crystal; space group; theory; result
HfV4Ru5; P4/mmm; r2SCAN meta-GGA; "energy above hull 68 meV/atom; cohesive energy 6.02 eV/atom; states at Fermi level 0.92 per eV per atom; unenhanced Sommerfeld coefficient 21.6 mJ/(mol K²); density 10.43 g/cm³; formation energy with spin-orbit coupling -0.368 eV/atom"
tetragonal Mg3Au2Ge; P4/mmm, no. 123; r2SCAN meta-GGA; "energy above hull 78 meV/atom; cohesive energy 3.06 eV/atom; states at Fermi level 0.29 per eV per atom; unenhanced Sommerfeld coefficient 4.02 mJ/(mol K²); density 8.31 g/cm³; formation energy with spin-orbit coupling -0.423 eV/atom"
orthorhombic CrNi5Al6; Cmmm, no. 65; r2SCAN meta-GGA; "energy above hull 56 meV/atom; cohesive energy 4.58 eV/atom; states at Fermi level 0.36 per eV per atom; unenhanced Sommerfeld coefficient 10.2 mJ/(mol K²); density 5.75 g/cm³"
cubic Ru3Ge7; Im-3m, no. 229; r2SCAN meta-GGA; "energy above hull 88 meV/atom; cohesive energy 4.76 eV/atom; states at Fermi level 0.42 per eV per atom; unenhanced Sommerfeld coefficient 9.8 mJ/(mol K²); density 8.25 g/cm³"
Ba3BiZr2O9; P-3m1; r2SCAN meta-GGA; "energy above hull 50 meV/atom; cohesive energy 6.04 eV/atom; states at Fermi level 0.03 per eV per atom; unenhanced Sommerfeld coefficient 0.9 mJ/(mol K²); density 6.76 g/cm³; formation energy with spin-orbit coupling -2.979 eV/atom"
tetragonal Y5Rh15B4; P4/mmm, no. 123; r2SCAN meta-GGA; "energy above hull 23 meV/atom; cohesive energy 6.07 eV/atom; states at Fermi level 0.72 per eV per atom; unenhanced Sommerfeld coefficient 40.8 mJ/(mol K²); density 9.49 g/cm³"
TaPd6Te; P4/mmm; r2SCAN meta-GGA; "energy above hull 47 meV/atom; cohesive energy 4.72 eV/atom; states at Fermi level 0.46 per eV per atom; unenhanced Sommerfeld coefficient 8.64 mJ/(mol K²); density 12.16 g/cm³; formation energy with spin-orbit coupling -0.358 eV/atom"
orthorhombic Fe3Rh3Ir2; Pmmm, no. 47; r2SCAN meta-GGA; "energy above hull 71 meV/atom; cohesive energy 5.68 eV/atom; states at Fermi level 0.75 per eV per atom; unenhanced Sommerfeld coefficient 14.16 mJ/(mol K²); density 13.33 g/cm³; formation energy with spin-orbit coupling -0.111 eV/atom"
AlGe; Cm; r2SCAN meta-GGA; "energy above hull 92 meV/atom; cohesive energy 3.64 eV/atom; states at Fermi level 0.19 per eV per atom; unenhanced Sommerfeld coefficient 0.88 mJ/(mol K²); density 3.97 g/cm³"
tetragonal Ta4CoSi; I422, no. 97; r2SCAN meta-GGA; "energy above hull 0.0 meV/atom; cohesive energy 7.30 eV/atom; states at Fermi level 0.77 per eV per atom; unenhanced Sommerfeld coefficient 10.98 mJ/(mol K²); density 14.29 g/cm³; formation energy with spin-orbit coupling -0.444 eV/atom"
Li2Ti2Ir2GaSi; P-4m2; r2SCAN meta-GGA; "energy above hull 0.0 meV/atom; cohesive energy 5.09 eV/atom; states at Fermi level 0.93 per eV per atom; unenhanced Sommerfeld coefficient 17.60 mJ/(mol K²); density 9.05 g/cm³; formation energy with spin-orbit coupling -0.804 eV/atom"
orthorhombic Sr2MnAlSe5; Cmc21, no. 36; r2SCAN+rVV10; "energy above hull 59 meV/atom; cohesive energy 4.26 eV/atom; states at Fermi level 0.38 per eV per atom; unenhanced Sommerfeld coefficient 8.10 mJ/(mol K²); density 4.82 g/cm³"
tetragonal BaV7O9; P4/mmm, no. 123; r2SCAN+U; "energy above hull 186 meV/atom; states at Fermi level 0.13 per eV per atom; unenhanced Sommerfeld coefficient 5.4 mJ/(mol K²); density 5.52 g/cm³"
tetragonal Ta5Ga2Al; I4/mcm, no. 140; r2SCAN meta-GGA; "energy above hull 32 meV/atom; cohesive energy 6.44 eV/atom; states at Fermi level 0.50 per eV per atom; unenhanced Sommerfeld coefficient 9.52 mJ/(mol K²); density 13.33 g/cm³; formation energy with spin-orbit coupling -0.319 eV/atom"
Mg2Pd4Au3; C2/m; r2SCAN meta-GGA; "energy above hull 32 meV/atom; cohesive energy 3.82 eV/atom; states at Fermi level 0.27 per eV per atom; unenhanced Sommerfeld coefficient 5.85 mJ/(mol K²); density 12.24 g/cm³; formation energy with spin-orbit coupling -0.476 eV/atom"
orthorhombic Nb13Au3; Amm2, no. 38; r2SCAN meta-GGA; "energy above hull 37 meV/atom; cohesive energy 5.94 eV/atom; states at Fermi level 0.74 per eV per atom; unenhanced Sommerfeld coefficient 28.2 mJ/(mol K²); density 10.45 g/cm³; formation energy with spin-orbit coupling -0.091 eV/atom"
orthorhombic BaAg2In2; Pnma, no. 62; r2SCAN meta-GGA; "energy above hull 30 meV/atom; cohesive energy 2.88 eV/atom; states at Fermi level 0.62 per eV per atom; unenhanced Sommerfeld coefficient 7.30 mJ/(mol K²); density 7.21 g/cm³"
orthorhombic Ti3NiPt2GaAl2; Amm2, no. 38; r2SCAN meta-GGA; "energy above hull 13 meV/atom; cohesive energy 5.30 eV/atom; states at Fermi level 0.25 per eV per atom; unenhanced Sommerfeld coefficient 5.31 mJ/(mol K²); density 8.83 g/cm³; formation energy with spin-orbit coupling -0.840 eV/atom"
tetragonal SrAuSn3; I4mm, no. 107; r2SCAN meta-GGA; "energy above hull 46 meV/atom; cohesive energy 3.44 eV/atom; states at Fermi level 0.27 per eV per atom; unenhanced Sommerfeld coefficient 3.15 mJ/(mol K²); density 7.66 g/cm³; formation energy with spin-orbit coupling -0.451 eV/atom"
tetragonal MnCu5Ga2; P4/mmm, no. 123; r2SCAN meta-GGA; "energy above hull 34 meV/atom; cohesive energy 3.65 eV/atom; states at Fermi level 0.24 per eV per atom; unenhanced Sommerfeld coefficient 4.48 mJ/(mol K²); density 8.45 g/cm³"
orthorhombic ScZr2Se; Cmcm, no. 63; r2SCAN meta-GGA; "energy above hull 103 meV/atom; cohesive energy 5.30 eV/atom; states at Fermi level 0.56 per eV per atom; unenhanced Sommerfeld coefficient 5.32 mJ/(mol K²); density 6.04 g/cm³"
NbRuB; P-62m; r2SCAN meta-GGA; "energy above hull 51 meV/atom; cohesive energy 6.89 eV/atom; states at Fermi level 0.55 per eV per atom; unenhanced Sommerfeld coefficient 3.93 mJ/(mol K²); density 9.26 g/cm³"
monoclinic AlSn4; P2/c, no. 13; r2SCAN meta-GGA; "energy above hull 199 meV/atom; cohesive energy 3.13 eV/atom; states at Fermi level 0.46 per eV per atom; unenhanced Sommerfeld coefficient 5.45 mJ/(mol K²); density 6.37 g/cm³; formation energy with spin-orbit coupling 0.202 eV/atom"
Cs2PIBr6; Fm-3m; r2SCAN+rVV10; "energy above hull 86 meV/atom; cohesive energy 2.50 eV/atom; states at Fermi level 0.10 per eV per atom; unenhanced Sommerfeld coefficient 2.4 mJ/(mol K²); density 4.16 g/cm³; formation energy with spin-orbit coupling -0.957 eV/atom"
SrIr2In2; P21/m; r2SCAN meta-GGA; "energy above hull 56 meV/atom; cohesive energy 4.54 eV/atom; states at Fermi level 0.49 per eV per atom; unenhanced Sommerfeld coefficient 5.75 mJ/(mol K²); density 10.23 g/cm³; formation energy with spin-orbit coupling -0.354 eV/atom"
tetragonal Ce2SnO2; I4/mmm, no. 139; r2SCAN meta-GGA; "energy above hull 0.0 meV/atom; cohesive energy 6.12 eV/atom; states at Fermi level 0.46 per eV per atom; unenhanced Sommerfeld coefficient 5.45 mJ/(mol K²); density 6.66 g/cm³; formation energy with spin-orbit coupling -2.745 eV/atom"
rhombohedral Ag2Ga6Al; R3, no. 146; r2SCAN meta-GGA; "energy above hull 119 meV/atom; cohesive energy 2.83 eV/atom; states at Fermi level 0.33 per eV per atom; unenhanced Sommerfeld coefficient 6.93 mJ/(mol K²); density 6.77 g/cm³"
monoclinic Ba8IrAu2Zn; P2/m, no. 10; r2SCAN meta-GGA; "energy above hull 34 meV/atom; cohesive energy 3.01 eV/atom; states at Fermi level 0.66 per eV per atom; unenhanced Sommerfeld coefficient 18.6 mJ/(mol K²); density 5.04 g/cm³; formation energy with spin-orbit coupling -0.355 eV/atom"
orthorhombic LaAuZn2; Cmcm, no. 63; r2SCAN meta-GGA; "energy above hull 19 meV/atom; cohesive energy 3.15 eV/atom; states at Fermi level 0.56 per eV per atom; unenhanced Sommerfeld coefficient 5.28 mJ/(mol K²); density 9.43 g/cm³; formation energy with spin-orbit coupling -0.594 eV/atom"
Au2Zn3Sn2; P63/mmc; r2SCAN meta-GGA; "energy above hull 60 meV/atom; cohesive energy 2.63 eV/atom; states at Fermi level 0.35 per eV per atom; unenhanced Sommerfeld coefficient 5.81 mJ/(mol K²); density 9.93 g/cm³; formation energy with spin-orbit coupling -0.106 eV/atom"
hexagonal Ti4GaSiN2; P-6m2, no. 187; r2SCAN meta-GGA; "energy above hull 45 meV/atom; cohesive energy 5.79 eV/atom; states at Fermi level 0.47 per eV per atom; unenhanced Sommerfeld coefficient 8.96 mJ/(mol K²); density 5.23 g/cm³"
cubic Ni3AuN; Pm-3m, no. 221; r2SCAN meta-GGA; "energy above hull 0.0 meV/atom; cohesive energy 4.48 eV/atom; states at Fermi level 0.77 per eV per atom; unenhanced Sommerfeld coefficient 9.05 mJ/(mol K²); density 11.71 g/cm³; formation energy with spin-orbit coupling -0.051 eV/atom"